| Crystal | Symmetry | Case | Functional | Result |
|---|---|---|---|---|
| Y6RhS5 | C2/m | - | DFT-r2SCAN | shear modulus 49.5 GPa; Young's modulus E 124 GPa; negative ratio of transverse to axial strain 0.26; ρ 5.08 g/cm³; bulk modulus under hydrostatic loading 85.1 GPa; universal anisotropy index A^U 0.39 |
| CsCl-type MgTm | - | - | DFT-r2SCAN | shear modulus 27.7 GPa; Young's modulus E 69.3 GPa; negative ratio of transverse to axial strain 0.25; ρ 6.10 g/cm³; bulk modulus under hydrostatic loading 46.8 GPa; universal anisotropy index A^U 3.2 |
| VCo7 | P-6m2 | - | DFT-r2SCAN | shear modulus 84 GPa |
| tetragonal AsPd₅Tl | P4/mmm | - | DFT-r2SCAN | shear modulus 53 GPa; Young's modulus E 142 GPa |
| Ru6Cu3Sb8 | P-3m1 | - | DFT-r2SCAN | shear modulus 78.1 GPa; Young's modulus E 198 GPa; negative ratio of transverse to axial strain 0.27; ρ 9.26 g/cm³; bulk modulus under hydrostatic loading 141 GPa; universal anisotropy index A^U 0.03 |
| KSbO3 | R-3 | - | DFT-r2SCAN | shear modulus 37 GPa; Young's modulus E 95 GPa |
| tetragonal Fe₂Pd₅ | I4/mmm | - | DFT-r2SCAN | shear modulus 63 GPa; Young's modulus E 169 GPa |
| orthorhombic CuNi₄Y | Cmmm | - | DFT-r2SCAN | shear modulus 70.6 GPa; Young's modulus E 184 GPa; negative ratio of transverse to axial strain 0.30; ρ 7.97 g/cm³; bulk modulus under hydrostatic loading 154 GPa |
| monoclinic ordered SnTe₀.₅Se₁.₅ | Pm | - | r²SCAN+rVV10 | shear modulus 17.9 GPa; Young's modulus E 44.8 GPa; negative ratio of transverse to axial strain 0.26; ρ 5.96 g/cm³; bulk modulus under hydrostatic loading 23.5 GPa; universal anisotropy index A^U 3.7 |
| orthorhombic HfMoTi₂ | Immm | - | DFT-r2SCAN | shear modulus 59.2 GPa; Young's modulus E 154 GPa; negative ratio of transverse to axial strain 0.30; ρ 8.57 g/cm³; bulk modulus under hydrostatic loading 131 GPa; universal anisotropy index A^U 0.05 |
| hexagonal potassium octafluorotantalate(V) | P6₃mc | - | DFT-r2SCAN | shear modulus 14.3 GPa; Young's modulus E 37.5 GPa; negative ratio of transverse to axial strain 0.31; ρ 4.09 g/cm³; bulk modulus under hydrostatic loading 32.6 GPa; universal anisotropy index A^U 0.09 |
| monoclinic Bi₃In₅S₁₂ | C2/m | - | DFT-r2SCAN | shear modulus 23.0 GPa; Young's modulus E 59.0 GPa; negative ratio of transverse to axial strain 0.28; ρ 5.60 g/cm³; bulk modulus under hydrostatic loading 43.5 GPa; universal anisotropy index A^U 0.68 |
| triclinic Ca₃Fe₂Mo₂O₁₂ | P1 | - | r²SCAN+U | shear modulus 77.5 GPa; Young's modulus E 198 GPa; negative ratio of transverse to axial strain 0.28; ρ 4.56 g/cm³; bulk modulus under hydrostatic loading 149 GPa; universal anisotropy index A^U 0.04 |
| monoclinic AsCuIn₂Te₂ | Cc | - | r²SCAN+rVV10 | shear modulus 23 GPa; Young's modulus E 60 GPa |
| FeRe2N3 | P4/mmm | no spin | DFT-r2SCAN | shear modulus 188 GPa; Young's modulus E 481 GPa |
| orthorhombic GeNNb₃ | Cmcm | - | DFT-r2SCAN | shear modulus 101 GPa; Young's modulus E 263 GPa; negative ratio of transverse to axial strain 0.31; ρ 8.38 g/cm³; bulk modulus under hydrostatic loading 223 GPa; universal anisotropy index A^U 0.51 |